First-principles data

Compound & Symmetry & Theory & Remark & Energy of mixing from AgBr and CuBr in the Fm-3m structure [meV/atom] \\
\hline
copper silver bromide (Cu$_{3}$AgBr$_{4}$) & Pm$\bar{3}$m, #221 & r2SCAN+rVV10 & doubtful: it includes the strain energy of another functional's geometry & 40.22 \\